r2SCAN with HSE06 band edges predicts that an arsenic-on-sulfur substitution (As_S) in Th2S5 [Pbcn, no. 60] (Wyckoff position 8d at (0.1, 0.4, 0.15), chemical potential limit that minimizes the defect formation energy) (remark: further charges may be stable) has an E_form (EF at midgap) of 1.27 eV.
SevenNet-0 (machine-learned potential) gives Al2B6N5P3 [P3m1, no. 156] a G_Hill of 52.73 GPa, a modulus of elasticity (Hill average) of 146.6 GPa, a c11 of 270.1 GPa, a c12 of 218.6 GPa, a c13 of 148.9 GPa and a c33 of 434.0 GPa.
r2SCAN+rVV10 gives CsTlY2S4 [P-6m2, no. 187] an E above hull of 2 meV/atom, a cohesion energy of 4.97 eV/atom, a ρ_calc of 4.92 g/cc and a ΔHf (incl. SOC) of -1.938 eV/atom.
r2SCAN+rVV10 gives Ba2MgBiAs [Cmc21, no. 36] (absolute temperature 600 K) a κ_lat of 0.98 W m⁻¹ K⁻¹, an isotope-pure lattice thermal conductivity (LTC) of 0.98 W m⁻¹ K⁻¹, a lattice thermal conductivity at a crystallite size of 100 nm of 0.78 W m⁻¹ K⁻¹, a thermal diffusivity of the lattice of 0.86 mm²/s, an isochoric volumetric heat capacity of 1.14 MJ/(m³ K) and a heat-capacity-weighted anharmonic linewidth (% of frequency) of 3.4.
Hartree-Fock predicts that InGaTe3 [Cmc21, no. 36] (+1.5% uniaxial deformation along [100]) has a theoretical smallest direct gap of 6.165 eV.
r2SCAN gives NbNi8Pt3 [P3m1, no. 156] a closest Ni–Ni contact distance of 2.31 Å, a distance between the nearest nickel and platinum atoms of 2.68 Å and a distance between the nearest niobium and nickel atoms of 2.73 Å.
SOGGA gives Na2ZnSnSe4 [I-42m] (I-42m order with 33% unlike pairs) an E_rel (reference: I-42m ordering, 100% unlike pairs) of 45.07 meV/atom.
PBEsol gives Mg4Sn3 [Immm, no. 71] (remark: without LO-TO splitting) an ω_max(Γ) of 228 1/cm.
r2SCAN gives V3CoGaSe8 [R3m, no. 160] a DOS within ~0.4 eV of EF of 0.203 states/eV per atom, a spin polarisation of the electronic states near the Fermi level of 86.53 % and a maximum spin magnetic moment on a single atom of 1.674 Bohr magnetons.
r2SCAN predicts that Mg4Ir3Zn [I4/mmm, no. 139] has a width of the hyperbolic region of 0.00 eV and a mean imaginary part of the interband dielectric function from 800 to 2500 nm of 44.
HSE06 predicts that LiEu3SiO4Cl3 [Pmna, no. 53] has a theoretical band-gap energy of 2.8 eV.
r2SCAN predicts that Hf5Fe4Ir [P4/mmm, no. 123] has a N(EF) including spin-orbit coupling of 0.35 per eV per atom and a cohesive energy with SOC of 5.82 eV/atom.